Within r2SCAN meta-GGA, Fe3Cr5S12 in P1, no. 1 is found to have a volume of the unit cell (Z = 1) of 363.4 Å³ and a volume per atom of 18.17 Å³. Within r2SCAN meta-GGA, MgNi2Pd5 in P4/mmm is found to have a volume of the unit cell (8 atoms) of 112.7 Å³. Mo2CrRuN4 in P3m1, no. 156 was studied in DFT (PBEsol), where its volume of the unit cell (8 atoms) equals 74.34 Å³ and its volume per atom equals 9.292 Å³. Within DFT (PBEsol), Ba3ZrTi2O9 in Pmm2, no. 25 is found to have a volume of the unit cell (15 atoms) of 201.2 Å³ and a volume per atom of 13.41 Å³.